{"formula": "ZnMgSr4", "sg": "#123", "xc": "r²SCAN", "Sr 4d partial density of states at the Fermi level per eV per Sr atom": 1.03, "Zn 3d partial density of states at the Fermi level per eV per Zn atom": 0.006}
{"formula": "Pt3Ta", "sg": "#59", "xc": "r²SCAN", "Ta 5d partial density of states at the Fermi level per eV per Ta atom": 0.61, "Pt 5d partial density of states at the Fermi level per eV per Pt atom": 0.32}
{"formula": "Cm3Os2O10", "sg": "P-1", "xc": "r²SCAN", "Cm 6d partial density of states at the Fermi level per eV per Cm atom": 0.012, "Cm 5f partial density of states at the Fermi level per eV per Cm atom": 0.013, "Os 5d partial density of states at the Fermi level per eV per Os atom": 0.21, "O 2p partial density of states at the Fermi level per eV per O atom": 0.045}
{"formula": "PtPdRhMn", "sg": "#47", "xc": "r²SCAN", "Mn 3d partial density of states at the Fermi level per eV per Mn atom": 0.22, "Rh 4d partial density of states at the Fermi level per eV per Rh atom": 1.27, "Pd 4d partial density of states at the Fermi level per eV per Pd atom": 0.70, "Pt 5d partial density of states at the Fermi level per eV per Pt atom": 0.76}
{"formula": "Cu3Si (tricopper silicide)", "sg": "#225", "xc": "r²SCAN", "Cu 3d partial density of states at the Fermi level per eV per Cu atom": 0.081, "Si 3p partial density of states at the Fermi level per eV per Si atom": 0.37}
{"formula": "NbTiP", "sg": "#62", "xc": "r²SCAN", "Ti 3d partial density of states at the Fermi level per eV per Ti atom": 0.77, "Nb 4d partial density of states at the Fermi level per eV per Nb atom": 0.46, "P 3p partial density of states at the Fermi level per eV per P atom": 0.075}
{"formula": "AlZr4As", "sg": "#124", "xc": "r²SCAN", "Zr 4d partial density of states at the Fermi level per eV per Zr atom": 0.61, "Al 3p partial density of states at the Fermi level per eV per Al atom": 0.29, "As 4s partial density of states at the Fermi level per eV per As atom": 0.010, "As 4p partial density of states at the Fermi level per eV per As atom": 0.078}
{"formula": "BaZnInGa2", "sg": "Imm2", "xc": "r²SCAN", "Ba 5d partial density of states at the Fermi level per eV per Ba atom": 0.43, "Zn 3d partial density of states at the Fermi level per eV per Zn atom": 0.011, "In 5s partial density of states at the Fermi level per eV per In atom": 0.070, "In 5p partial density of states at the Fermi level per eV per In atom": 0.35, "Ga 4s partial density of states at the Fermi level per eV per Ga atom": 0.050, "Ga 4p partial density of states at the Fermi level per eV per Ga atom": 0.39}
{"formula": "Pd3Ca", "sg": "#166", "xc": "r²SCAN", "Ca 3d partial density of states at the Fermi level per eV per Ca atom": 0.11, "Pd 4d partial density of states at the Fermi level per eV per Pd atom": 0.85}
{"formula": "Pt4LaSi", "sg": "#63", "xc": "r²SCAN", "La 5d partial density of states at the Fermi level per eV per La atom": 0.32, "La 4f partial density of states at the Fermi level per eV per La atom": 0.046, "Pt 5d partial density of states at the Fermi level per eV per Pt atom": 0.22, "Si 3p partial density of states at the Fermi level per eV per Si atom": 0.33}
{"formula": "Pt19Sr5", "sg": "#166", "xc": "r²SCAN", "Sr 4d partial density of states at the Fermi level per eV per Sr atom": 0.12, "Pt 5d partial density of states at the Fermi level per eV per Pt atom": 0.58}
{"formula": "Ga2Ag4Ca3", "sg": "#12", "xc": "r²SCAN", "Ca 3d partial density of states at the Fermi level per eV per Ca atom": 0.39, "Ag 4d partial density of states at the Fermi level per eV per Ag atom": 0.044, "Ga 4s partial density of states at the Fermi level per eV per Ga atom": 0.040, "Ga 4p partial density of states at the Fermi level per eV per Ga atom": 0.82}
{"formula": "CsNiTc2O8", "sg": "P-1", "xc": "r²SCAN+U", "Ni 3d partial density of states at the Fermi level per eV per Ni atom": 0.32, "Tc 4d partial density of states at the Fermi level per eV per Tc atom": 1.06, "O 2p partial density of states at the Fermi level per eV per O atom": 0.24}
{"formula": "FeMnSc2Ge2", "sg": "#72", "xc": "r²SCAN", "Sc 3d partial density of states at the Fermi level per eV per Sc atom": 0.59, "Mn 3d partial density of states at the Fermi level per eV per Mn atom": 0.26, "Fe 3d partial density of states at the Fermi level per eV per Fe atom": 0.25, "Ge 4s partial density of states at the Fermi level per eV per Ge atom": 0.003, "Ge 4p partial density of states at the Fermi level per eV per Ge atom": 0.092}
{"formula": "Sc2Co5InB2", "sg": "P4/mbm", "xc": "r²SCAN", "Sc 3d partial density of states at the Fermi level per eV per Sc atom": 0.34, "Co 3d partial density of states at the Fermi level per eV per Co atom": 0.32, "In 5s partial density of states at the Fermi level per eV per In atom": 0.008, "In 5p partial density of states at the Fermi level per eV per In atom": 0.079, "B 2p partial density of states at the Fermi level per eV per B atom": 0.14}
{"formula": "TcV5Si2", "sg": "#115", "xc": "r²SCAN", "V 3d partial density of states at the Fermi level per eV per V atom": 0.61, "Tc 4d partial density of states at the Fermi level per eV per Tc atom": 0.17, "Si 3p partial density of states at the Fermi level per eV per Si atom": 0.071}
{"formula": "AuAg2Sr2", "sg": "#12", "xc": "r²SCAN", "Sr 4d partial density of states at the Fermi level per eV per Sr atom": 0.58, "Ag 4d partial density of states at the Fermi level per eV per Ag atom": 0.028, "Au 5d partial density of states at the Fermi level per eV per Au atom": 0.044}
{"formula": "SnPdRh2", "sg": "#139", "xc": "r²SCAN", "Rh 4d partial density of states at the Fermi level per eV per Rh atom": 1.57, "Pd 4d partial density of states at the Fermi level per eV per Pd atom": 1.22, "Sn 5s partial density of states at the Fermi level per eV per Sn atom": 0.038, "Sn 5p partial density of states at the Fermi level per eV per Sn atom": 0.20}
{"formula": "Rh2PrP2", "sg": "#129", "xc": "r²SCAN", "Pr 5d partial density of states at the Fermi level per eV per Pr atom": 0.54, "Rh 4d partial density of states at the Fermi level per eV per Rh atom": 0.54, "P 3p partial density of states at the Fermi level per eV per P atom": 0.25}
{"formula": "Ti3Ni2Rh", "sg": "P2/m", "xc": "r²SCAN", "Ti 3d partial density of states at the Fermi level per eV per Ti atom": 1.09, "Ni 3d partial density of states at the Fermi level per eV per Ni atom": 0.51, "Rh 4d partial density of states at the Fermi level per eV per Rh atom": 0.29}
{"formula": "InCo6La12", "sg": "#204", "xc": "r²SCAN", "La 5d partial density of states at the Fermi level per eV per La atom": 0.63, "La 4f partial density of states at the Fermi level per eV per La atom": 0.071, "Co 3d partial density of states at the Fermi level per eV per Co atom": 0.71, "In 5s partial density of states at the Fermi level per eV per In atom": 0.015, "In 5p partial density of states at the Fermi level per eV per In atom": 0.90}
{"formula": "Cu5Pd6Sc", "sg": "#65", "xc": "r²SCAN", "Sc 3d partial density of states at the Fermi level per eV per Sc atom": 0.24, "Pd 4d partial density of states at the Fermi level per eV per Pd atom": 0.12, "Cu 3d partial density of states at the Fermi level per eV per Cu atom": 0.12}
{"formula": "SnNiLa", "sg": "#12", "xc": "r²SCAN", "La 5d partial density of states at the Fermi level per eV per La atom": 0.87, "La 4f partial density of states at the Fermi level per eV per La atom": 0.092, "Ni 3d partial density of states at the Fermi level per eV per Ni atom": 0.50, "Sn 5s partial density of states at the Fermi level per eV per Sn atom": 0.029, "Sn 5p partial density of states at the Fermi level per eV per Sn atom": 0.42}
{"formula": "PtPdLaCa", "sg": "#38", "xc": "r²SCAN", "Ca 3d partial density of states at the Fermi level per eV per Ca atom": 0.31, "La 5d partial density of states at the Fermi level per eV per La atom": 0.88, "La 4f partial density of states at the Fermi level per eV per La atom": 0.079, "Pd 4d partial density of states at the Fermi level per eV per Pd atom": 0.091, "Pt 5d partial density of states at the Fermi level per eV per Pt atom": 0.13}
{"formula": "AlCaAs", "sg": "#62", "xc": "r²SCAN", "Ca 3d partial density of states at the Fermi level per eV per Ca atom": 0.049, "Al 3p partial density of states at the Fermi level per eV per Al atom": 0.11, "As 4s partial density of states at the Fermi level per eV per As atom": 0.014, "As 4p partial density of states at the Fermi level per eV per As atom": 0.039}
{"formula": "Mg4Y3Sr", "sg": "#123", "xc": "r²SCAN", "Sr 4d partial density of states at the Fermi level per eV per Sr atom": 0.91, "Y 4d partial density of states at the Fermi level per eV per Y atom": 1.30}
{"formula": "Fe4Zr2HfAs4", "sg": "#6", "xc": "r²SCAN", "Hf 5d partial density of states at the Fermi level per eV per Hf atom": 0.32, "Zr 4d partial density of states at the Fermi level per eV per Zr atom": 0.36, "Fe 3d partial density of states at the Fermi level per eV per Fe atom": 0.39, "As 4s partial density of states at the Fermi level per eV per As atom": 0.007, "As 4p partial density of states at the Fermi level per eV per As atom": 0.070}
{"formula": "TiHfCa2P4", "sg": "#10", "xc": "r²SCAN", "Ca 3d partial density of states at the Fermi level per eV per Ca atom": 0.090, "Hf 5d partial density of states at the Fermi level per eV per Hf atom": 0.16, "Ti 3d partial density of states at the Fermi level per eV per Ti atom": 0.33, "P 3p partial density of states at the Fermi level per eV per P atom": 0.12}
{"formula": "Zr2Si (dizirconium silicide)", "sg": "#189", "xc": "r²SCAN", "Zr 4d partial density of states at the Fermi level per eV per Zr atom": 0.70, "Si 3p partial density of states at the Fermi level per eV per Si atom": 0.13}
{"formula": "InTa5", "sg": "#65", "xc": "r²SCAN", "Ta 5d partial density of states at the Fermi level per eV per Ta atom": 0.87, "In 5s partial density of states at the Fermi level per eV per In atom": 0.020, "In 5p partial density of states at the Fermi level per eV per In atom": 0.20}
{"formula": "IrNi2Co", "sg": "#10", "xc": "r²SCAN", "Co 3d partial density of states at the Fermi level per eV per Co atom": 0.97, "Ni 3d partial density of states at the Fermi level per eV per Ni atom": 0.89, "Ir 5d partial density of states at the Fermi level per eV per Ir atom": 0.79}
{"formula": "GaCo6V", "sg": "#123", "xc": "r²SCAN", "V 3d partial density of states at the Fermi level per eV per V atom": 0.63, "Co 3d partial density of states at the Fermi level per eV per Co atom": 0.86, "Ga 4s partial density of states at the Fermi level per eV per Ga atom": 0.025, "Ga 4p partial density of states at the Fermi level per eV per Ga atom": 0.37}